{"formula": "La2Hf2O5Se2", "sg": "No. 139", "case": "temperature: 600 K", "xc": "r2SCAN", "lattice thermal conductivity [W/(m K)]": 3.9, "isotopically pure lattice thermal conductivity [W/(m K)]": 3.9, "lattice thermal conductivity in 100 nm grains [W/(m K)]": 3.0, "lattice thermal diffusivity [mm²/s]": 1.8, "isochoric heat capacity [MJ/(m³ K)]": 2.13, "heat capacity weighted anharmonic linewidth percent of frequency": 4.3}
{"formula": "ordered Sn0.75Ge0.25S2", "sg": "No. 5", "xc": "r2SCAN", "calculated band gap [eV]": 2.45}